1. orthorhombic La$_{5}$FeAu$_{2}$ in Pbam, orthorhombic: r2SCAN meta-GGA magnetic moment 0.00 μB/formula unit
2. monoclinic Fe$_{2}$Pt$_{2}$Cu$_{5}$Ni in Pm, monoclinic: r2SCAN meta-GGA (remark: another spin order may be lower) net moment 6.39 μB per formula unit
3. pyrite-type PbO$_{2}$: r2SCAN meta-GGA magnetic moment 0.00 μB/formula unit
4. orthorhombic SiSeS in I2$_{1}$2$_{1}$2$_{1}$, orthorhombic: r2SCAN meta-GGA net magnetic moment 0.00 μB/formula unit
5. Fe7InCN in F-43m: GGA-PBEsol (remark: another spin order may be lower) magnetic moment per formula unit 10.19 μB
6. TiVMoB7 in R-3m: r2SCAN meta-GGA magnetic moment 0.00 μB/formula unit
7. orthorhombic RbCrCl$_{3}$ in Cmcm, orthorhombic: r2SCANh net moment 0.00 μB/formula unit
8. rhombohedral Ta$_{4}$RuC$_{3}$ in R$\bar{3}$m, rhombohedral: r2SCAN meta-GGA net moment 0.00 μB per formula unit
9. trigonal KFe$_{3}$TiO$_{7}$ in P312, trigonal: r2SCAN+U total spin moment 0.00 μB/formula unit
10. TmPt2 in Fd-3m: vdW-DF-cx (remark: 4f moments left out) net magnetic moment per formula unit 0.00 μB
11. orthorhombic Ni$_{12}$Au$_{2}$HgSn$_{5}$ in Fmm2, orthorhombic: r2SCAN+rVV10 magnetic moment per formula unit 0.00 μB
12. YScSbF in I4/mmm: r2SCAN+rVV10 (remark: the magnetic order is undecided) magnetic moment per formula unit 0.59 μB